Calculated properties

At the r2SCAN+U level, monoclinic SrZnPuO5 (C2/c) shows a V/N of 15.2 Å³ per atom.
According to r2SCAN+rVV10, monoclinic K2Li2CeSe4 (C2/m) has a V/N of 26.0 Å³ per atom.
At the r2SCAN+rVV10 level, tetragonal Ba4GeP4 (P42/nmc) shows a V/N of 31.2 Å³ per atom.
According to r2SCAN, tetragonal Hf6PdCu (I4/mmm) has a V/N of 19.7 Å³ per atom.